Simulation summary

DFT (PBEsol) run on BaCuBiAs (P4/nmm) finished: atomic volume = 26.7 Å3/atom
DFT (PBEsol) run on ZrCuSn (P63/mmc) finished: atomic volume = 18.1 Å3/atom